Calculated properties

1. trigonal Au2Cu9Pt (P-3m1): BLYP unit cell volume (Z = 1) 170.9 Å³
2. cubic Al3Ni4Pt (Im-3m): PBEsol conventional cell volume (Z = 2) 192.9 Å³
3. CaBiAlO4 (I4mm): r2SCAN unit cell volume (14 atoms) 164.8 Å³
4. A15 GaNb3 (Pm-3n): r2SCAN conventional cell volume (Z = 2) 137.5 Å³
5. WNi3 (I4/mmm): r2SCAN unit cell volume 92.72 Å³, number of formula units Z 2, volume per atom 11.59 Å³
6. trigonal AuBa2Mg (P3m1): WC unit cell volume 156.7 Å³, number of atoms in the cell 4
7. L12 AuPd3: r2SCAN unit-cell volume (Z = 1) 62.37 Å³
8. tetragonal AlO4P (I-4): r2SCAN cell volume V (12 atoms) 184.9 Å³, volume per atom 15.41 Å³
9. Ag7Ga2 (P-3m1): r2SCAN cell volume (Z = 1) 153.7 Å³
10. cubic MnZn (Pm-3m): revPBE (remark: not the ground state) volume of the unit cell 28.40 Å³, number of atoms in the cell 2
11. tetragonal MoNZr (P4/nmm): optB88-vdW unit-cell volume 82.29 Å³, number of formula units Z 2
12. V2W3C2N3 (P-6m2): PBEsol volume of the conventional unit cell 95.83 Å³, number of atoms in the cell 10
13. hexagonal BaLi4 (P6_3/mmc): r2SCAN conventional cell volume 924.0 Å³, number of atoms in the cell 30
14. rhombohedral MgNi4O8 (R-3m): r2SCANh volume of the unit cell (hexagonal axes, 39 atoms) 400.1 Å³, volume per atom 10.26 Å³
15. tetragonal ordered Sc0.25In0.25Ga0.5N (I-4): r2SCAN volume of the unit cell 209.2 Å³, number of atoms in the cell 16
16. orthorhombic AgRb2S4V (Fddd): PBE unit cell volume (64 atoms) 1907 Å³